Calculated properties

[PBEsol] Mg2SnSe4 (I-42m): frequency of the lowest Γ-point optical mode (negative values denote imaginary frequencies) = 64.21 cm⁻¹, mean electronic dielectric constant ε∞ = 5.975, direction-averaged n(0) = 2.444
[HSE06] OsNd2LiO6 (P2_1/c) (remark: 4f levels left out): theoretical electronic band gap = 2.42 eV
[HSE06 + spin-orbit coupling] Pb2Mg2Ba (P4/nmm), holes in the valence band: Seebeck coefficient (1e+18 cm⁻³ doping, 900 K) = -45 uV/K, Seebeck coefficient (1e+19 cm⁻³ doping, 900 K) = -45 uV/K, Seebeck coefficient (1e+20 cm⁻³ doping, 900 K) = -48 uV/K, Seebeck coefficient (1e+21 cm⁻³ doping, 900 K) = -58 uV/K
[r²SCAN] NpAg2Tl2S4 (C2/m): mean net atomic charge of Tl from Bader analysis = 0.63 e, mean net atomic charge of Ag from Bader analysis = 0.33 e, mean net atomic charge of Np from Bader analysis = 2.01 e, mean net atomic charge of S from Bader analysis = -0.98 e